{"formula": "orthorhombic Cu3NbSe2S2", "sg": "Cmm2", "case": "F substitutional on Se (F_Se)", "xc": "r²SCAN with HSE06 band edges", "donor level (+1/0) above Ev [eV]": 1.52, "donor level (+1/0) below Ec [eV]": 0.80, "acceptor level (0/-1) above Ev [eV]": 2.26, "acceptor level (0/-1) below Ec [eV]": 0.06}
{"formula": "wurtzite AlN", "sg": "P63mc", "case": "Ce on Al's site", "xc": "DD-RSH-CAM", "donor level (+1/0) above Ev [eV]": 3.14, "donor level (+1/0) below Ec [eV]": 3.33}
{"formula": "CdSc2Se4", "sg": "Fd-3m", "case": "Zr on Sc's site", "xc": "r²SCAN+rVV10 with HSE06 band edges", "donor level (+1/0) above Ev [eV]": 1.34, "donor level (+1/0) below Ec [eV]": 0.01}
{"formula": "monoclinic ordered Mg0.5Cd0.5Te", "sg": "Cm", "case": "In substitutional on Cd (In_Cd), 2a site at (0.75, 0, 0.25)", "xc": "DD-RSH-CAM", "remark": "further charges may be stable", "transition level (+1/-1) above Ev [eV]": 2.39, "transition level (+1/-1) below Ec [eV]": 0.54}